Computed values

| Compound | Symmetry | Case | Method | Substitution energy [eV] |
|---|---|---|---|---|
| MgScZr2C | P4/mmm | In substituting for Mg, 1 in 8 | PET-OMat-S (machine-learned potential) | -1.5 |
| D019 Ir3W | P63/mmc, No. 194 | Co on the W site, 1 in 6 | r2SCAN meta-GGA | 1.3 |